Calculated properties

We ran the Bethe-Salpeter equation (on r2SCAN's bands, from G0W0's gap) on P2TeO7 (space group P-1) (gap: G0W0) and found that its calculated first bright exciton energy (based on the G0W0 gap) is 5.81 eV.

We ran the Bethe-Salpeter equation (on r2SCAN's bands, from G0W0's gap) on BaB4O7 (space group R-3) (gap: G0W0) and found that its calculated first bright exciton energy (based on the G0W0 gap) is 7.17 eV.

We ran the Bethe-Salpeter equation (on r2SCAN's bands, from G0W0's gap) on KBa4B3N6 (space group Im-3m) (gap: G0W0) and found that its calculated first bright exciton energy (based on the G0W0 gap) is 3.88 eV.

We ran the Bethe-Salpeter equation (on r2SCAN's bands, from G0W0's gap) on ZrSn(BO3)2 (space group R-3) (gap: G0W0) and found that its calculated first bright exciton energy (based on the G0W0 gap) is 4.81 eV.

We ran the Bethe-Salpeter equation (on r2SCAN's bands, from G0W0's gap) on LiCl (space group P63/mmc) (gap: G0W0) and found that its calculated first bright exciton energy (based on the G0W0 gap) is 8.47 eV.

When K3SbS4 (space group I-43m) is calculated with the Bethe-Salpeter equation (on r2SCAN's bands, from G0W0's gap), the calculated first bright exciton energy (based on the G0W0 gap) is 3.80 eV.

When KPO3 (space group P21/c) (gap: G0W0) is calculated with the Bethe-Salpeter equation (on r2SCAN's bands, from G0W0's gap), the calculated first bright exciton energy (based on the G0W0 gap) is 7.94 eV.

When P2O3S2 (space group R3) (gap: G0W0) is calculated with the Bethe-Salpeter equation (on r2SCAN's bands, from G0W0's gap), the calculated first bright exciton energy (based on the G0W0 gap) is 5.69 eV.

When AlN (space group P63/mmc) (gap: G0W0) is calculated with the Bethe-Salpeter equation (on r2SCAN's bands, from G0W0's gap), the calculated first bright exciton energy (based on the G0W0 gap) is 7.26 eV.